DFT results

According to r2SCAN with spin–orbit coupling, electrons as charge carriers in tetragonal perovskite CsSrCl₃ has a maximum power factor per unit relaxation time (PF/τ) at 300 K of 2.9 ×10¹⁰ W/(m K² s), a maximum power factor per unit relaxation time (PF/τ) at 600 K of 12 ×10¹⁰ W/(m K² s) and a maximum power factor per unit relaxation time (PF/τ) at 900 K of 25 ×10¹⁰ W/(m K² s).
At the r2SCAN with spin–orbit coupling level, electrons as charge carriers in orthorhombic MgGaRhO₄ (Imma, #74) (remark: The undoped crystal's own electrons and holes change the coefficient by 10 μV/K or more up to 10¹⁸ per cm³ at 900 K, and the second set's often at heavier doping and lower temperature too. Those values hang on the gap, and on giving electrons and holes the same relaxation time. r2SCAN usually makes a gap too narrow. HSE06 gives these bands a gap of 2.60 eV) shows a peak relaxation-time-normalized power factor at 300 K with S at least 100 μV K⁻¹ in absolute value of 3.1 ×10¹⁰ W/(m K² s) and a peak relaxation-time-normalized power factor at 600 K with S at least 100 μV K⁻¹ in absolute value of 33 ×10¹⁰ W/(m K² s).